Q: What does DFT-HSE06 give for interstitial C in amorphous LaAlO3 (mean over sites) (remark: this method missed its lab check; a learned potential made the glass)?
A: The vertical level above valence band (charge -3 to -4) is 4.88 eV, the vertical level below conduction band (charge -3 to -4) is 0.39 eV, the vertical level above valence band (charge -4 to -3) is 2.74 eV and the vertical level below conduction band (charge -4 to -3) is 2.53 eV.

Task: estimate the DFT-HSE06 result for a silver interstitial in non-crystalline TiO₂ (avg. over sites) (remark: this method missed its lab check; a learned potential made the glass).
Answer: vertical level above valence band (charge +2 to +1) 2.35 eV, vertical level below conduction band (charge +2 to +1) 1.89 eV, vertical level above valence band (charge +1 to +2) 0.18 eV and vertical level below conduction band (charge +1 to +2) 4.06 eV